{"compound": "PtNb2Se2S4", "space_group": "C2/m", "method": "r2SCAN+rVV10", "energy above hull [meV/atom]": 30, "cohesive energy [eV/atom]": 5.09, "states at Fermi level [per eV per atom]": 0.14, "unenhanced Sommerfeld coefficient [mJ/(mol K²)]": 3.06, "density [g/cm³]": 6.06, "formation energy with spin-orbit coupling [eV/atom]": -0.929}
{"compound": "non-crystalline silicon magnesium phosphorus oxide (Mg/(Si+Mg+P) = 0.2, P/(Si+Mg+P) = 0.06)", "method": "r2SCAN+rVV10", "remark": "a learned potential made the glass; the cells have voids", "vibrational entropy at 300 K [k_B per atom]": 1.77, "zero-point energy [meV/atom]": 100}
{"compound": "ReRbCl6", "space_group": "C2/c", "method": "r2SCAN+rVV10", "energy above hull [meV/atom]": 1, "cohesive energy [eV/atom]": 3.38, "states at Fermi level [per eV per atom]": 0.50, "unenhanced Sommerfeld coefficient [mJ/(mol K²)]": 9.44, "density [g/cm³]": 3.95, "formation energy with spin-orbit coupling [eV/atom]": -1.291}
{"compound": "CuBa2Si3", "space_group": "Fmmm", "method": "DFT (r2SCAN)", "energy above hull [meV/atom]": 0.0, "cohesive energy [eV/atom]": 4.16, "states at Fermi level [per eV per atom]": 0.17, "unenhanced Sommerfeld coefficient [mJ/(mol K²)]": 2.40, "density [g/cm³]": 4.63}
{"compound": "amorphous Si61La34Al5 oxynitride with 19% N", "method": "r2SCAN+rVV10", "remark": "a learned potential made the glass", "vibrational entropy at 300 K [k_B per atom]": 2.08, "zero-point energy [meV/atom]": 88.0}
{"compound": "RhIr3Fe", "space_group": "Cm", "method": "PBEsol+DMFT", "remark": "not the ground state", "electronic heat capacity coefficient γ [mJ/(mol K²)]": 41.845}
{"compound": "Rh2ScY", "space_group": "Fm-3m", "method": "DFT (r2SCAN)", "energy above hull [meV/atom]": 42, "cohesive energy [eV/atom]": 5.69, "states at Fermi level [per eV per atom]": 0.35, "unenhanced Sommerfeld coefficient [mJ/(mol K²)]": 3.32, "density [g/cm³]": 7.72}
{"compound": "LuPd5As", "space_group": "P4/mmm", "method": "DFT (r2SCAN)", "energy above hull [meV/atom]": 0.0, "cohesive energy [eV/atom]": 4.71, "states at Fermi level [per eV per atom]": 0.24, "unenhanced Sommerfeld coefficient [mJ/(mol K²)]": 3.92, "density [g/cm³]": 11.21}
{"compound": "Cu2MgCa6", "space_group": "Immm", "method": "DFT (r2SCAN)", "energy above hull [meV/atom]": 28, "cohesive energy [eV/atom]": 2.49, "states at Fermi level [per eV per atom]": 0.92, "unenhanced Sommerfeld coefficient [mJ/(mol K²)]": 19.44, "density [g/cm³]": 2.32}
{"compound": "BaLaCu10", "space_group": "Pmmm", "method": "DFT (r2SCAN)", "energy above hull [meV/atom]": 40, "cohesive energy [eV/atom]": 3.79, "states at Fermi level [per eV per atom]": 0.48, "unenhanced Sommerfeld coefficient [mJ/(mol K²)]": 13.7, "density [g/cm³]": 7.84}
{"compound": "SnGaZr4C2", "space_group": "P-6m2", "method": "DFT (r2SCAN)", "energy above hull [meV/atom]": 33, "cohesive energy [eV/atom]": 6.37, "states at Fermi level [per eV per atom]": 0.27, "unenhanced Sommerfeld coefficient [mJ/(mol K²)]": 5.04, "density [g/cm³]": 6.83, "formation energy with spin-orbit coupling [eV/atom]": -0.862}
{"compound": "MgCaGe2", "space_group": "Pnma", "method": "DFT (r2SCAN)", "energy above hull [meV/atom]": 72, "cohesive energy [eV/atom]": 3.35, "states at Fermi level [per eV per atom]": 0.46, "unenhanced Sommerfeld coefficient [mJ/(mol K²)]": 4.28, "density [g/cm³]": 3.92}